Calculated properties

1. film of cubic lutetium monosulfide (100) on gallium selenide (0001) (P6₃/mmc): r2SCAN+rVV10 with HSE06 band edges (remark: this method failed a lab check: a barrier's change between two metals on one substrate) n-type SBH 0.46 eV, p-type SBH 1.34 eV
2. Ag₂CoTi₂S₆ (C2/m, No. 12): DFT-r2SCAN electric field gradient Vzz at Ag -19.7 ×10²¹ V/m², quadrupole asymmetry parameter for silver 0.09, electric field gradient Vzz at Co 2.35 ×10²¹ V/m², quadrupole asymmetry parameter for cobalt 0.52, absolute value of eQV_zz/h at the cobalt nucleus 23.9 MHz, highest NQR transition frequency for Co 4.97 MHz
3. SrFe₂Cl₈ (C2/c, No. 15): r2SCAN+U+rVV10 computed band gap Eg 2.71 eV
4. LaPtO₃ (Pbcm, No. 57), absolute temperature 300 K: DFT-r2SCAN intragrain lattice thermal conductivity along a for a grain size of 100 nm 2.2 W/m-K, single-grain lattice thermal conductivity κl (b axis, 100 nm grain) 2.8 W/m-K, intragrain lattice thermal conductivity along c for a grain size of 100 nm 4.7 W/m-K
5. WMo₂Se₆ (P3m1, No. 156): HSE06 + spin-orbit coupling intrinsic thermopower at 900 K 45 μV/K
6. NbSbO₄ (Pnna, No. 52): DFT-r2SCAN (remark: has imaginary modes) ε_inf 5.51, RI 2.35, birefringence magnitude 0.055, reflectance in the transparent region below the gap 0.162, electronic polarizability 11.9 Å³ per formula unit, highest polar longitudinal optical phonon frequency 818 cm-1 [experimental value: NbSbO4 (stibiocolumbite, Pna21): refractive index 2.4588 (at 589 nm, greatest principal value, natural mineral, may contain Ta)]
7. Rb₂TlNpSe₄ (P2/m, No. 10): r2SCAN+rVV10 DOS(EF) (with SOC) 0.30 per eV per atom
8. Sc₃GaO₆ (R3̄, No. 148), electrons in the conduction band: HSE06 + spin-orbit coupling S (300 K, doping 1e+18 cm⁻³) -712 μV/K, S (300 K, doping 1e+19 cm⁻³) -514 μV/K, S (300 K, doping 1e+20 cm⁻³) -318 μV/K, S (300 K, doping 1e+21 cm⁻³) -137 μV/K
9. K₂NiVS₄ (Fddd, No. 70): r2SCAN+rVV10 potassium phonon band centre 101 cm-1, nickel phonon band centre 174 cm-1, vanadium phonon band centre 301 cm-1, sulfur phonon band centre 235 cm-1
10. ordered HgSe₀.₅Te₀.₅ (P3m1, No. 156), pressure: 0.5 GPa: DFT-PBEsol lowest zone-centre optic mode frequency (negative when imaginary) 14.88 cm-1
11. Mn3AlC2 (P63/mmc): DFT-r2SCAN ε1 at 633 nm 9.8, imaginary part of the dielectric function at 633 nm 22
12. Hf2Co6C (Fm-3m): DFT-HSE06 net magnetic moment μ 0.24 μ_B/atom
13. tetragonal tin dioxide (101) with a cubic barium magnesium tungstate (111) overlayer, fit 2: r2SCAN+rVV10 with HSE06 band edges valence band step from SnO₂ to Ba₂MgWO₆ 1.45 eV, conduction band step from SnO₂ to Ba₂MgWO₆ 2.88 eV
14. Sc₂Te₃ (Fddd, No. 70), electrons in the conduction band: r2SCAN + spin-orbit coupling (remark: The undoped crystal's own electrons and holes change the coefficient by 10 μV/K or more up to 10²⁰ per cm³ at 300 K, up to 10²⁰ at 600 K and up to 10²⁰ at 900 K, and the second set's often at heavier doping and lower temperature too. Those values hang on the overlap, and on giving electrons and holes the same relaxation time. r2SCAN can close a real gap. HSE06 gives these bands a gap of 0.26 eV) highest power factor normalised by the relaxation time at 300 K 11 ×10¹⁰ W/(m K² s), highest power factor normalised by the relaxation time at 600 K 25 ×10¹⁰ W/(m K² s), highest power factor normalised by the relaxation time at 900 K 38 ×10¹⁰ W/(m K² s)
15. FrCdCmSe₃ (Cmcm, No. 63): r2SCAN+rVV10 shifted to the HSE06 gap refractive index n (λ → ∞) 2.35, ε_inf 5.54, refractive index at a wavelength of 589 nm 2.51, double refraction at long wavelengths 0.122, Δn(589 nm) 0.161, Vd 10
16. HfZnAl (Imma, No. 74): DFT-r2SCAN volumetric mass density 9.07 g/cm^3, formation energy ΔEcp relative to the most competing phases -6 meV per atom, cohesive energy 4.24 eV per atom, DOS(EF) 0.51 per eV per atom
17. Ag₂CdGeTe₂Se₂ (C2, No. 5), mobile holes (h⁺): r2SCAN + spin-orbit coupling (remark: The undoped crystal's own electrons and holes change the coefficient by 10 μV/K or more up to 10¹⁹ per cm³ at 600 K and up to 10²⁰ at 900 K, and the second set's often at heavier doping and lower temperature too. Those values, of which some even have their sign reversed, hang on the gap, and on giving electrons and holes the same relaxation time. r2SCAN usually makes a gap too narrow. HSE06 gives these bands a gap of 0.67 eV) highest power factor normalised by the relaxation time at 300 K 12 ×10¹⁰ W/(m K² s), highest power factor normalised by the relaxation time at 600 K 32 ×10¹⁰ W/(m K² s), highest power factor normalised by the relaxation time at 900 K 50 ×10¹⁰ W/(m K² s)
18. TiTaFeRu (F4̄3m, No. 216): DFT-r2SCAN mean Bader effective charge QB of Ti 1.40 e, mean Bader effective charge QB of Ta 0.93 e, mean Bader effective charge QB of Fe -0.67 e, mean Bader effective charge QB of Ru -1.66 e
19. Bi₂O₂(BO₃) (Cmc2₁, No. 36), (010) surface plane: DFT-r2SCAN (remark: perhaps lowered by a distortion) E_surf 0.51 J m⁻²
20. LiAg₃ (Pm3̄m, No. 221): DFT-r2SCAN B0 76 GPa
21. La₅Pd₅Cu₂ (C2/m, No. 12): DFT-r2SCAN mean Bader effective charge QB of La 1.43 e, mean Bader effective charge QB of Pd -1.22 e, mean Bader effective charge QB of Cu -0.51 e
22. LiVF₆ (Fm3̄m, No. 225): PET-MAD-S 1.6 (machine-learned potential) mean atomic volume 13.6 A^3/atom
23. Sn₅SSe₃Te (R3m, No. 160): DFT-PBEsol mean atomic volume 26.6 A^3/atom
24. melt-quenched amorphous La₀.₆₁Hf₀.₃₉O₁.₆₉₅: r2SCAN+rVV10 (remark: a learned potential made the glass; this method failed its lab check; its conductivities tend to be low) thermal conductivity at 300 K from Allen-Feldman theory 0.740 W/m-K, thermal diffusivity at 300 K 0.333 mm²/s
25. CaMg₃SiN₄ (I4₁/a, No. 88), Ca antisite on the Mg site (Ca_Mg), Wyckoff site 16f, x = 0.01, y = 0.38, z = 0.32, optimal growth conditions for forming this defect: r2SCAN with HSE06 band edges formation energy at the VBM for charge state -1 4.53 eV, formation energy at the VBM for charge state -2 8.61 eV
26. TiVW (P3m1): DFT-r2SCAN computed band gap including spin-orbit coupling 0.00 eV
27. BS (C2/m, No. 12): optB86b-vdW mean atomic volume 14.1 A^3/atom
28. Cu2Ga2Te3Se (C2), (110) surface: r2SCAN+rVV10 E_surf 0.55 J m⁻²
29. C15H15BrN4 (P21/m): r2SCAN+rVV10 electric field gradient Vzz at Br 2.16 ×10²¹ V/m², quadrupole asymmetry parameter for bromine 0.08, absolute value of eQV_zz/h at the bromine nucleus 16.1 MHz, highest NQR transition frequency for Br 8.07 MHz
30. CsLi₂Br₃ (P4̄m2, No. 115): AM05 VRH shear modulus G 7.51 GPa, aggregate Young's modulus Y (VRH) 19.47 GPa, elastic stiffness c11 28.40 GPa, elastic stiffness c12 7.53 GPa, elastic stiffness c13 12.56 GPa
31. La5V3O7Se6 (Pmmn): DFT-r2SCAN ρλ along the worst axis 909 ×10⁻¹⁶ Ω m², degree of spin polarization of the current 100 %
32. Bi₄AsO₄Te(201) slab (Cmmm, No. 65): DFT-r2SCAN vacuum work function 4.43 eV